formula & space group & theory & result \\
\hline
zinc gallate & Imma & r2SCAN meta-GGA & electron Fröhlich coupling constant 1.10; conduction-band polaron binding energy 85 meV; polaron-renormalized electron effective mass 0.31 m_0; hole Fröhlich parameter α$_{h}$ 3.94; polaron binding energy for holes 318 meV; average ħω_LO 76 meV \\
Ba2As2O7 & P-1 & r2SCAN meta-GGA & electron Fröhlich coupling constant 3.16; conduction-band polaron binding energy 131 meV; polaron-renormalized electron effective mass 0.98 m_0; hole Fröhlich parameter α$_{h}$ 19.6; average ħω_LO 40 meV \\
Zn$_{2}$SiF$_{8}$ & C2/m & r2SCAN meta-GGA & electron Fröhlich coupling constant 4.07; conduction-band polaron binding energy 215 meV; polaron-renormalized electron effective mass 1.4 m_0; hole Fröhlich parameter α$_{h}$ 13.7; average ħω_LO 50 meV \\
Rb4Al2S5 & Pna21 & r2SCAN+rVV10 and r2SCAN & electron Fröhlich coupling constant 2.54; conduction-band polaron binding energy 59 meV; polaron-renormalized electron effective mass 0.56 m_0; hole Fröhlich parameter α$_{h}$ 10.6; average ħω_LO 22 meV \\
tin(IV) sulfite & P2$_{1}$/c & r2SCAN meta-GGA & electron Fröhlich coupling constant 2.93; conduction-band polaron binding energy 173 meV; polaron-renormalized electron effective mass 1.6 m_0; hole Fröhlich parameter α$_{h}$ 5.11; polaron binding energy for holes 314 meV; hole effective mass including the polaron correction 11 m_0 \\
LaYCu$_{2}$O$_{2}$Se$_{2}$ & P4mm & r2SCAN meta-GGA & electron Fröhlich coupling constant 1.04; conduction-band polaron binding energy 38 meV; polaron-renormalized electron effective mass 0.38 m_0; hole Fröhlich parameter α$_{h}$ 1.82; polaron binding energy for holes 67 meV; hole effective mass including the polaron correction 1.2 m_0 \\
BaZn2O3 & Immm & r2SCAN meta-GGA & electron Fröhlich coupling constant 1.70; conduction-band polaron binding energy 95 meV; polaron-renormalized electron effective mass 0.45 m_0; hole Fröhlich parameter α$_{h}$ 3.56; polaron binding energy for holes 202 meV \\
In2Ta3Cl9 & C2/m & r2SCAN+rVV10 and r2SCAN & electron Fröhlich coupling constant 3.94; conduction-band polaron binding energy 68 meV; polaron-renormalized electron effective mass 4.1 m_0; hole Fröhlich parameter α$_{h}$ 3.56; polaron binding energy for holes 61 meV; hole effective mass including the polaron correction 2.8 m_0 \\
PbCl2-type thorium disulfide & - & r2SCAN meta-GGA & electron Fröhlich coupling constant 1.51; conduction-band polaron binding energy 52 meV; polaron-renormalized electron effective mass 1.1 m_0; hole Fröhlich parameter α$_{h}$ 1.29; polaron binding energy for holes 44 meV; hole effective mass including the polaron correction 0.69 m_0 \\
BaLa$_{2}$O$_{4}$ & Fd$\bar{3}$m & r2SCAN meta-GGA & electron Fröhlich coupling constant 2.43; conduction-band polaron binding energy 144 meV; polaron-renormalized electron effective mass 0.86 m_0; hole Fröhlich parameter α$_{h}$ 4.00; polaron binding energy for holes 242 meV; hole effective mass including the polaron correction 3.7 m_0 \\
LiZnN & F-43m & r2SCAN meta-GGA & electron Fröhlich coupling constant 0.463; conduction-band polaron binding energy 33 meV; polaron-renormalized electron effective mass 0.16 m_0; hole Fröhlich parameter α$_{h}$ 1.10; polaron binding energy for holes 80 meV; hole effective mass including the polaron correction 1.2 m_0 \\
monazite-type LaAsO4 & P21/c & r2SCAN meta-GGA & electron Fröhlich coupling constant 2.57; conduction-band polaron binding energy 138 meV; polaron-renormalized electron effective mass 0.94 m_0; hole Fröhlich parameter α$_{h}$ 6.24; average ħω_LO 52 meV \\
La3NbO7 & Pnma & r2SCAN meta-GGA & electron Fröhlich coupling constant 4.49; conduction-band polaron binding energy 321 meV; hole Fröhlich parameter α$_{h}$ 4.71; polaron binding energy for holes 344 meV; average ħω_LO 68 meV \\
BaSbAsO$_{6}$ & P312 & r2SCAN meta-GGA & electron Fröhlich coupling constant 2.34; conduction-band polaron binding energy 128 meV; polaron-renormalized electron effective mass 0.72 m_0; average ħω_LO 53 meV \\
Ca2Te2O7 & Cm & r2SCAN meta-GGA & electron Fröhlich coupling constant 4.21; conduction-band polaron binding energy 222 meV; polaron-renormalized electron effective mass 3.8 m_0; hole Fröhlich parameter α$_{h}$ 6.61; average ħω_LO 50 meV \\
NaN3 & R-3m & r2SCAN meta-GGA & electron Fröhlich coupling constant 5.37; conduction-band polaron binding energy 228 meV; polaron-renormalized electron effective mass 7.6 m_0; hole Fröhlich parameter α$_{h}$ 7.40; average ħω_LO 40 meV \\